[r²SCAN+rVV10 shifted to the HSE06 gap] NaCeAgSe3 [P21/m]: n∞ = 2.85, high-frequency dielectric constant = 8.12, optical constant n at 589 nm = 3.39, optical anisotropy Δn in the long-wavelength limit = 0.269, birefringence Δn at 589 nm = 0.499, photon energy at which the direct absorption coefficient reaches 1 μm⁻¹ = 1.12 eV
[r²SCAN+rVV10 shifted to the HSE06 gap] B8P4Br6 [P-1]: n∞ = 2.01, high-frequency dielectric constant = 4.06, optical constant n at 589 nm = 2.08, optical anisotropy Δn in the long-wavelength limit = 0.061, birefringence Δn at 589 nm = 0.068, Abbe number = 21
[r²SCAN+rVV10 shifted to the HSE06 gap] C5H9N3 [P212121]: n∞ = 1.71, high-frequency dielectric constant = 2.91, optical constant n at 589 nm = 1.74, optical anisotropy Δn in the long-wavelength limit = 0.113, birefringence Δn at 589 nm = 0.120, Abbe number = 34
[r²SCAN shifted to the HSE06 gap + spin-orbit coupling] Cs3Bi(AsO4)2 [P-3m1]: n∞ = 1.82, high-frequency dielectric constant = 3.31, optical constant n at 589 nm = 1.86, optical anisotropy Δn in the long-wavelength limit = 0.005, birefringence Δn at 589 nm = 0.004, Abbe number = 28